Calculated properties

When tetragonal Co₂GdBaO₅ (space group P4/mmm) is calculated with r²SCAN+U, the imaginary part of the interband dielectric function at 3 eV is 1.6 and the imaginary part of the interband dielectric function at 5 eV is 1.6.